| Crystal | Symmetry | Functional | Result |
|---|---|---|---|
| triclinic MoTa₄Hf | P-1 | PET-MAD-S 1.6 (machine-learned potential) | cell volume (Z = 1) 109.6 Å³; volume per atom 18.27 Å³ |
| rhombohedral Ba₂PI | R-3m | PET-OMAD-S (machine-learned potential) | unit-cell volume (hexagonal axes) 468.1 Å³; number of formula units Z 3 |
| monoclinic In₄GaAsPSb₃ | Pm | PET-MAD-S 1.6 (machine-learned potential) | unit cell volume (20 atoms) 609.4 Å³ |
| rhombohedral CsBrCl₂ | R-3m | LDA | volume of the conventional unit cell (hexagonal axes, Z = 3) 349.4 Å³ |
| tetragonal GaAgSe₂ | P-4m2 | PET-OMat-S (machine-learned potential) | cell volume V 103.1 Å³; number of atoms in the cell 4 |
| NaH | Fm-3m | GGA-PBEsol | unit cell volume 110.0 Å³; number of atoms in the cell 8; volume per atom 13.75 Å³ |
| hexagonal ZrSiC₂ | P6₃mc | MACE-MPA-0 (machine-learned potential) | unit cell volume 106.6 Å³; number of atoms in the cell 8 |
| pyrite-type MgSe₂ | Pa-3 | GGA-PBE | conventional cell volume 276.6 Å³; number of formula units Z 4 |
| tetragonal PbZnP₂ | I-42d | GGA-PBEsol | unit cell volume (Z = 4) 375.6 Å³ |
| hexagonal IrTc₃ | P6₃/mmc | r²SCAN | cell volume V 113.1 Å³; number of atoms in the cell 8; volume per atom 14.14 Å³ |
| monoclinic In₂ScAg₃Te₆ | C2 | r2SCAN+D3(BJ) | volume of the unit cell (Z = 2) 801.2 Å³ |
| Mn2P2S3Se3 | R3 | rev-vdW-DF2 | volume of the unit cell (hexagonal axes) 640.8 Å³; number of formula units Z 3 |